Computed values

At the r²SCAN level, Ca₂Cu₃GaGe₄ (P-4m2) shows an elastic constant (C11) of 132 GPa, an elastic constant (C12) of 56.3 GPa, an elastic constant (C13) of 54.9 GPa, an elastic constant (C33) of 165 GPa, an elastic constant (C44) of 42.3 GPa and an elastic constant (C66) of 41.1 GPa.
According to r2SCAN+rVV10, BaCaFeSe₃ (Cmcm) has a calculated band gap of 0.78 eV.
According to LDA, Sr₂Ir₂AlSi (P4mm) has a density of states within about 0.4 eV of the Fermi level of 0.497 states/eV per atom.
At the HSE level, Ni7(PO4)6 (P-1) shows a sizes of the largest moments within atomic spheres (Ni) of 1.71 μB and a sizes of the largest moments within atomic spheres (O) of 0.27 μB.
At the r²SCAN level, a neutral Zn vacancy in Zn2(AsO4)(OH) (P-1) (site 2i at 0.39 0.75 1.0, Zn-rich) shows a formation energy of 6.38 eV.
According to HSE12, Na2Pb2S3 (C2/m) (+0.75% uniaxial strain along [001]) has a calculated smallest direct gap of 2.311 eV.
At the LMBJ level, ordered Cd₀.₇₅Zn₀.₂₅S₀.₅Te₀.₅ (Pmm2) (remark: doubtful) shows a hole mass (harmonic mean over directions) of 0.430 m_e.
According to r²SCAN, Cr₃MnB₄ (Pmm2) has a volume of 8.3 Å³/atom.